First-principles data

Crystal & Symmetry & Theory & Result \\
\hline
S2 Se4 Ta1 Te2 W3 & P3m1 & r²SCAN+D3(BJ) & cell volume (Z = 1) 256.0 Å³ \\
As3 Mg4 Sb1 Sr2 & P-3m1 & r²SCAN+rVV10 & volume of the unit cell 522.0 Å³; number of atoms in the cell 20 \\
Cs1 Hf1 Li1 Te3 & Cmcm & r²SCAN+rVV10 & cell volume V 779.8 Å³; number of atoms in the cell 24; volume per atom 32.49 Å³ \\
As1 Cs1 Rb2 & Fm-3m & DFT-r2SCAN & cell volume V 626.2 Å³; number of formula units Z 4 \\
Co2 Si1 Sn1 V2 & P-4m2 & PET-OMat-S (machine-learned potential) & unit-cell volume (6 atoms) 88.45 Å³ \\
Cs4RbCl5 & Cmcm & DFT-PBE & cell volume V 2100 Å³; number of atoms in the cell 40 \\
Pd1 Rh3 Si4 & R3 & DFT-r2SCAN & unit cell volume (hexagonal axes, 24 atoms) 313.7 Å³; volume per atom 13.07 Å³ \\
NiRu7 & Fm-3m & GFN1-xTB (tight binding) & unit-cell volume (Z = 4) 444.0 Å³ \\
Fe1 Sc1 Si2 Ti1 & C2/m & DFT-r2SCAN & unit cell volume 302.0 Å³; number of formula units Z 4 \\
F2 I1 Na3 & P-3m1 & DFT-HSE06 & volume of the conventional unit cell (6 atoms) 113.6 Å³ \\
F1 Mn1 O4 P1 & P-1 & r²SCAN+U & unit cell volume 156.1 Å³; number of atoms in the cell 14 \\
monoclinic bismuth manganite & C2/c & MS2 & unit cell volume (40 atoms) 490.8 Å³ \\
S1 Te2 Y2 & P-6m2 & DFT-r2SCAN & cell volume V (5 atoms) 170.0 Å³; volume per atom 34.01 Å³ \\
Ga2 N1 P1 & P3m1 & PET-OMAD-S (machine-learned potential) & cell volume V 185.0 Å³; number of formula units Z 3 \\
Ag3 As1 Se4 & P-43m & DFT-HSE06 & unit cell volume (8 atoms) 212.2 Å³; volume per atom 26.52 Å³ \\
orthorhombic CuFe$_2$S$_3$ & - & PBE+U & unit cell volume (Z = 4) 483.1 Å³; volume per atom 20.13 Å³ \\